Simulation summary

crystal & symmetry & method & result \\
\hline
CuHf$_2$IrTi$_2$ & P4/mmm, no. 123 & LDA & volume of the unit cell (6 atoms) 96.19 Å³ \\
In5Ta5O4(CN2)F20 & P4mm & HSE06 & unit cell volume (74 atoms) 1542 Å³; volume per atom 20.84 Å³ \\
lead oxalate (PbC$_2$O$_4$) & C2/c, no. 15 & rVV10 & volume of the conventional unit cell (28 atoms) 376.8 Å³ \\
AsPd$_2$SnSr & Fmm2, no. 42 & PBEsol & conventional cell volume 425.2 Å³; number of atoms in the cell 20 \\
CsFH$_2$Sr & P4/mmm, no. 123 & optB88-vdW & unit-cell volume 111.7 Å³; number of atoms in the cell 5 \\
Sc3WFe8 & R3m & r2SCAN & volume of the conventional unit cell (hexagonal axes, 36 atoms) 505.4 Å³ \\
As$_2$HgLi$_2$Mg & P-4m2, no. 115 & LDA & unit cell volume 115.9 Å³; number of formula units Z 1 \\
N$_2$Nb$_2$TaVZr$_2$ & I4mm, no. 107 & r2SCAN & volume of the unit cell (32 atoms) 474.9 Å³ \\